Simulation summary

Within GGA-PBEsol, tetragonal ScHfGa6 intermetallic (space group No. 123) is found to have a lowest ω_opt(Γ) (< 0 if imaginary) of 87.39 cm-1, a phonon contribution to the basal-plane electrical resistivity at 300 K of 12.38 μΩ cm, a 300 K lattice-scattering resistivity along c of 11.45 μΩ cm, an electron-phonon interaction constant lambda of 0.374 and an electron MFP at 300 K of 11.36 nm.
Within r2SCAN+rVV10, tetragonal ZnGa2S4(100) with a cubic Au(111) overlayer (remark: this method failed a lab check: work of separation) is found to have a separation work of 0.616 J m-2.